{"compound": "cubic Rb2PbCl6 (110)/tetragonal CuGaS2 (110)", "method": "r2SCAN+rVV10 with HSE06 band edges", "valence band offset Ev(Rb2PbCl6) − Ev(CuGaS2) [eV]": -1.22, "conduction band offset Ec(Rb2PbCl6) − Ec(CuGaS2) [eV]": -1.13}